| Formula | Space group | System | Method | Lattice thermal conductivity [W/(m K)] | Isotopically pure lattice thermal conductivity [W/(m K)] | Lattice thermal conductivity in 100 nm grains [W/(m K)] | Lattice thermal diffusivity [mm²/s] | Isochoric heat capacity [MJ/(m³ K)] | Heat capacity weighted anharmonic linewidth percent of frequency |
|---|---|---|---|---|---|---|---|---|---|
| MgCd₂ZnTe₄ | No. 82 | for T = 300 K | r2SCAN+rVV10 | 4.7 | 4.8 | 2.0 | 3.8 | 1.23 | 1.5 |